We ran r2SCAN on LaNiRhZn intermetallic in R3m (remark: metallic, and in good metals electrons carry most of the heat) and found that its Wiedemann–Franz electronic thermal conductivity at room temperature is 19 W/mK, its B/G is 2.41, its vl is 3.78 km/s, its transverse sound velocity is 1.96 km/s, its average elastic wave velocity vm is 2.19 km/s, its θD is 244 K and its κ_min is 0.60 W/mK.
When Na3ScPa2Te6 in C2/m is calculated with r2SCAN+rVV10, the D(EF) with spin-orbit interaction is 0.57 per eV per atom.